At the DFT-r2SCAN level, Pt3RhNb (Cmcm) shows a first-neighbor distance r(Rh–Pt) of 2.69 angstrom, a first-neighbor distance r(Nb–Pt) of 2.74 angstrom and a distance between nearest platinum atoms of 2.76 angstrom.

At the DFT-HSE06 level, Bi vacancy in LaBi3Te6 (P21/m) (site 2e at 0.6 0.25 0.15) shows an E(1+/1-) - E_VBM of 0.27 eV, an E_CBM - E(1+/1-) of 0.86 eV, an E(1-/3-) - E_VBM of 0.50 eV and an E_CBM - E(1-/3-) of 0.63 eV.

According to DFT-PBEsol, K2RbLiOI2 (I4mm) has a minimum optical phonon frequency ω_min at the Γ point (imaginary modes negative) of -35.21 cm⁻¹, a mean electronic dielectric constant ε_∞ of 3.048 and a long-wavelength refractive index n_∞ averaged over polarisation directions of 1.746.

According to DFT-r2SCAN, the (211) surface of VW3 (Fm-3m) has a WF of 4.21 eV.

At the r²SCAN+rVV10 level, HoBaLiTe3 (Cmcm) shows an electric field gradient (EFG) V_zz at lithium nuclei of -0.024 ×10²¹ V/m², a quadrupole asymmetry parameter for lithium of 0.53, a magnitude of the Li quadrupole coupling constant of 0.023 MHz, a highest Li NQR frequency of 0.012 MHz, an electric field gradient (EFG) V_zz at barium nuclei of -2.15 ×10²¹ V/m² and a quadrupole asymmetry parameter for barium of 0.31.

According to r²SCAN+U shifted to the HSE06 gap, NiMgO2 (P4/mmm) has an energy at which direct absorption first reaches 1 per micrometre of 5.18 eV, a theoretical onset–gap separation (E_onset − E_gap) of 0.45 eV, an energy at which direct absorption first reaches 10 per micrometre of 5.22 eV, an α_dir(589 nm) of 0.00 per μm and a limiting efficiency of a 0.5-micrometre-thick solar cell based on the direct absorption spectrum of 0.0 %.

According to HSE06+D3, MgAt2 (P4_2/nmc) has a theoretical lowest direct bandgap of 3.129 eV.

At the r²SCAN+U level, CoPtTeO6 (P42nm) shows a conduction-band effective mass of 0.60 mₑ.

According to DFT-r2SCAN, MnMg2SrSe4 (Cmcm) (remark: elastically unstable) has an elastic constant C44 of -3.5 GPa, an elastic constant C55 of 30.0 GPa and an elastic constant C66 of 31.3 GPa.

At the DFT-r2SCAN level, Cd3Zn3B4O12 (R3) shows a m*_DOS (electrons) of 0.40 mₑ, a N_c at 300 K of 6.4e+18 cm^-3, a spacing of the two lowest CBs of 3.22 eV, an effective hole mass of 2.3 mₑ, a density of states effective mass of holes of 2.6 mₑ and an effective density of states in the valence band at 300 K of 1.1e+20 cm^-3.

According to DFT-r2SCAN, GaAg5Sc6 (Cmmm) has a hyperbolic window width of 0.00 eV and an absorptive part ε_2 of the interband dielectric function averaged from 800 to 2500 nm of 21.

According to DFT-r2SCAN, Y5PdAu4 (P4/mmm) has a hyperbolic window width of 0.00 eV and an absorptive part ε_2 of the interband dielectric function averaged from 800 to 2500 nm of 27.

According to r²SCAN+rVV10, SrAs (P-62m) has a mean atomic volume of 30.5 Å³ per atom.

At the PET-OMAD-S+D3(BJ) (machine-learned potential) level, SnAuAgLi2S4 (I222) (remark: doubtful: it relaxed to a cell whose proportions differ from the given one's by over 8%) shows a minimum optical phonon frequency ω_min at the Γ point (imaginary modes negative) of -58.28 cm⁻¹.

According to DFT-r2SCAN, In5Ru2La4 (P2/m) has a first-neighbor distance r(La–Ru) of 2.77 angstrom, a first-neighbor distance r(Ru–In) of 2.89 angstrom and a distance between nearest indium atoms of 2.99 angstrom.

According to DFT-r2SCAN, Ni6Y3Ge2 (Im-3m) has an elastic constant C11 of 191 GPa, an elastic constant C12 of 87.8 GPa and an elastic constant C44 of 82.4 GPa.

At the r²SCAN+rVV10 level, La8NSe4S3 (R-3m) shows a bulk modulus B of 82 GPa.

At the DFT-PBEsol level, Ir2Ta2La (I4/mmm) shows a bulk resistivity at room temperature of 16.0 μΩ·cm.

According to r²SCAN+U, MoNb2Sr3O9 (P-3m1) (remark: has imaginary modes; without LO-TO splitting) has a highest optical phonon frequency at Γ of 796 cm⁻¹.

At the DFT-HSE06 level, Ga2ZnMgBa (I-4m2) (ε = +2% along [110], all other strain components zero) shows a minimum optical phonon frequency ω_min at the Γ point (imaginary modes negative) of 81.87 cm⁻¹.

According to DFT-PBEsol, SnNiRhPrSb (P4/nmm) has a mean atomic volume of 19.6 Å³ per atom.

According to DFT-r2SCAN, Ir4Cu3CaO12 (Im-3) has an unscreened Drude ħω_p of 1.69 eV, a solar absorptance α_s (opaque) of 68 %, a visible transmittance T_vis at a film thickness of 10 nm of 59 % and an absorptive part ε_2 of the interband dielectric function averaged from 800 to 2500 nm of 11.

At the r²SCAN+rVV10 level, C11H14Ag2I3NS2 (P-1) shows a first-neighbor distance r(C–H) of 1.08 angstrom, a first-neighbor distance r(C–N) of 1.34 angstrom, a distance between nearest carbon atoms of 1.39 angstrom, a first-neighbor distance r(C–S) of 1.71 angstrom and a first-neighbor distance r(Ag–I) of 2.81 angstrom.

At the r²SCAN+U level, AuV2O6 (Ibam) shows a conduction-band effective mass of 5.80 mₑ.